First-principles data

* LaCuTe (space group Pnma): r²SCAN magnetic moment per formula unit 0.00 μB
* monoclinic Tl5MnBr8 (space group C2): r²SCAN+U+rVV10 magnetic moment per formula unit 0.00 μB
* tetragonal TaCoNiGa (space group P4/nmm): HSE12s (remark: another spin order may be lower) magnetic moment per formula unit 1.59 μB
* trigonal KLiCuPO4 (space group P32): HSE magnetic moment per formula unit 0.00 μB